Calculated properties

Q: What does r2SCAN give for SrNiSi3 in I4mm?
A: The magnitude of C$_Q$(Ni) is 6.62 MHz and the highest NQR transition frequency for Ni is 3.31 MHz.